Calculated properties

DFT-r2SCAN run on Ti6Fe5Zn (Immm) finished: average Bader volume of Ti = 10.3 Å^3, average Bader volume of Fe = 17.2 Å^3, average Bader volume of Zn = 16.7 Å^3
DFT-r2SCAN run on PdTi4S8 (F-43m) finished: average Bader volume of Pd = 19.6 Å^3, average Bader volume of Ti = 9.0 Å^3, average Bader volume of S = 24.5 Å^3
r²SCAN+rVV10 run on C2H10ClFeN6O3S2 (P-1) finished: average Bader volume of Fe = 11.6 Å^3, average Bader volume of C = 6.2 Å^3, average Bader volume of O = 17.5 Å^3, average Bader volume of N = 15.0 Å^3, average Bader volume of H = 2.9 Å^3, average Bader volume of S = 29.4 Å^3
DFT-r2SCAN run on sodium scandium plutonium sulfide Na3ScPu2S6 (C2/m) finished: average Bader volume of Na = 9.4 Å^3, average Bader volume of Sc = 10.5 Å^3, average Bader volume of Pu = 20.2 Å^3, average Bader volume of S = 32.1 Å^3
r²SCAN+rVV10 run on barium platinum bismuth antimonide BaPt2BiSb (P21/m) finished: average Bader volume of Ba = 25.7 Å^3, average Bader volume of Pt = 25.4 Å^3, average Bader volume of Bi = 25.6 Å^3, average Bader volume of Sb = 23.2 Å^3
r²SCAN+rVV10 run on C12H22B12Cl12N4 (P-1) finished: average Bader volume of C = 9.9 Å^3, average Bader volume of H = 6.4 Å^3, average Bader volume of B = 5.7 Å^3, average Bader volume of N = 10.8 Å^3, average Bader volume of Cl = 31.6 Å^3
DFT-r2SCAN run on double hexagonal close-packed Y finished: average Bader volume of Y = 32.3 Å^3
DFT-r2SCAN run on Co3ZnAl4 intermetallic (P4/mmm) finished: average Bader volume of Co = 18.7 Å^3, average Bader volume of Zn = 17.3 Å^3, average Bader volume of Al = 6.1 Å^3
DFT-r2SCAN run on sodium titanium sulfide Na4TiS4 (P-421c) finished: average Bader volume of Na = 10.1 Å^3, average Bader volume of Ti = 10.2 Å^3, average Bader volume of S = 38.8 Å^3
DFT-r2SCAN run on Yb2In intermetallic (Pnma) finished: average Bader volume of Yb = 21.4 Å^3, average Bader volume of In = 44.4 Å^3
DFT-r2SCAN run on CrB-type ZrSi finished: average Bader volume of Zr = 15.1 Å^3, average Bader volume of Si = 20.1 Å^3
DFT-r2SCAN run on Ag3OsCl2F6 (C2/m) finished: average Bader volume of Ag = 21.4 Å^3, average Bader volume of Os = 10.6 Å^3, average Bader volume of Cl = 27.6 Å^3, average Bader volume of F = 13.9 Å^3